Calculated properties

We ran HSEsol on FeLa2O6Si in P-1, No. 2 (remark: not the ground state) and found that its net moment is 4.0 μB/formula unit.
We ran DFT-HSE06 on Al4BaCaO8 in Imm2, No. 44 and found that its net magnetic moment per formula unit is 0.00 μB.
When Br4Cl2RuTl2 in C2/m, No. 12 is calculated with TM (remark: another spin order may be lower), the magnetic moment is 2.00 μB per formula unit.
We ran r2SCAN+rVV10 on Ag12Te in P4/nmm, No. 129 and found that its magnetic moment is 0.00 μB/formula unit.